* CaZr2TeO8 [Cmmm], Ca on Zr's site: r2SCAN with HSE06 band edges transition level above valence band (0/-1) 1.16 eV, transition level below conduction band (0/-1) 2.78 eV, transition level above valence band (-1/-2) 1.26 eV, transition level below conduction band (-1/-2) 2.67 eV
* tetragonal AlGa₂Mn₅ [I4/mmm]: r2SCAN shear modulus 62 GPa